compound & space group & case & method & VBM depth below vacuum [eV] \\
\hline
cubic Sr6HfO8 & Fm-3m & (210) surface plane, Sr2O2 (out of Sr4O2) termination above O, from the bulk band edges & r²SCAN & 4.70 \\
monoclinic V3O5F3 & Cc & (010) surface plane, F termination above F and 2 O, from the bulk band edges & r2SCAN+U & 7.23 \\
CaTaO2N & Pmc21 & (010) surface, ending in 2 O over O, from the bulk band edges & r²SCAN & 5.17 \\
monoclinic BaMg2Si2O7 & C2/c & (110) surface plane, half a plane of O termination above O, from the bulk band edges & r²SCAN & 7.21 \\